According to GGA-PBE, NaAgSe in No. 139 has a unit cell volume (Z = 8) of 780.1 Å³ and a volume per atom of 32.50 Å³. At the HSE level, Ti2RhAl5 in C2/m shows a unit cell volume of 245.7 Å³ and a number of atoms in the cell of 16. According to GGA-PBEsol, NiAu5 in No. 10 has a unit cell volume of 97.22 Å³, a number of atoms in the cell of 6 and a volume per atom of 16.20 Å³. According to r²SCAN, MgZr2Co2 in Immm has a unit cell volume of 169.4 Å³ and a number of atoms in the cell of 10. At the GAM level, Mg3Zn3S2Te3Se in No. 8 shows a unit cell volume (Z = 2) of 673.1 Å³. At the HSE level, Zn8(NH2)3(OH)2F11 in No. 6 shows a unit cell volume (32 atoms) of 366.1 Å³. At the SevenNet-l3i5 (machine-learned potential) level, Hf2TiSiO8 in No. 119 shows a unit cell volume (Z = 2) of 279.3 Å³. At the MACE-MPA-0 (machine-learned potential) level, NbRuIr in No. 194 shows a unit cell volume of 92.99 Å³ and a number of atoms in the cell of 6. At the PET-OMat-S (machine-learned potential) level, In4As3Sb in Amm2 shows a unit cell volume of 501.8 Å³, a number of formula units Z of 2 and a volume per atom of 31.36 Å³. At the r²SCAN0 level, cubic barium zirconium oxide shows a unit cell volume of 73.20 Å³, a number of formula units Z of 1 and a volume per atom of 14.64 Å³. According to GGA-PBE, AgSn2 in Fm-3m has a unit cell volume of 322.3 Å³, a number of formula units Z of 4 and a volume per atom of 26.86 Å³. At the r²SCAN level, TiMnGe2 in Pbam shows a unit cell volume (48 atoms) of 710.9 Å³. At the r²SCAN level, NbAu3Zn2 in No. 123 shows a unit cell volume (Z = 1) of 97.44 Å³ and a volume per atom of 16.24 Å³. At the r²SCAN+U level, Rb3Ag2CrF9 in No. 164 shows a unit cell volume (Z = 1) of 241.8 Å³. According to PET-MAD-S 1.6+D3(BJ) (machine-learned potential), ScSn2TaO6 in No. 38 has a unit cell volume of 273.7 Å³ and a number of formula units Z of 2. At the r²SCAN level, Cs3RbHg2Sn2 in Pm shows a unit cell volume of 363.8 Å³ and a number of atoms in the cell of 8. According to GGA-PBE, Ti2CN in No. 166 has a unit cell volume (hexagonal axes, 12 atoms) of 118.4 Å³ and a volume per atom of 9.870 Å³. According to HSE12s, LaAl in No. 63 has a unit cell volume of 429.1 Å³ and a number of atoms in the cell of 16. At the r²SCAN+rVV10 level, C5H5N3S in No. 2 shows a unit cell volume of 288.8 Å³ and a number of atoms in the cell of 28. According to r²SCAN, CrAsS in No. 29 has a unit cell volume of 210.4 Å³ and a number of formula units Z of 4. At the PET-OMAD-S (machine-learned potential) level, orthorhombic TiNiSi shows a unit cell volume (12 atoms) of 153.7 Å³. According to r²SCAN, Ba4InSbO8 in No. 65 has a unit cell volume (28 atoms) of 465.1 Å³ and a volume per atom of 16.61 Å³. At the r²SCAN level, KBaSiP2 in No. 69 shows a unit cell volume (40 atoms) of 1223 Å³. At the GGA-PBEsol level, potassium cuprate(III) in No. 63 shows a unit cell volume (Z = 4) of 276.4 Å³.